At the DFT-HSE06 level, a complex of N substituting for O and an In vacancy defect in bixbyite indium oxide (remark: shallow levels aren't counted) shows a maximum stable defect charge q of 4 e and a most negative thermodynamically stable charge state of 0 e. According to r2SCAN with HSE06 band edges, an Ir electrode on amorphous HfSiO4 (remark: a learned potential made the glass; doubtful) has a barrier height Φ_Bp of 3.609 eV. At the DFT-r2SCAN level, TiAu3 (R-3m) shows a cell length a of 5.834 Å, a unit cell dimension c of 7.135 Å, a density of 15.13 g/cm³, a mean nearest-neighbor separation of 2.914 Å and an average distance between Ti and its 12 nearest neighbours of 2.915 Å. At the DFT-HSE06 level, Fe3Si2W (P4/mmm) (+0.75% [100] uniaxial strain) shows a lowest ω_opt(Γ) (< 0 if imaginary) of 130.4 1/cm.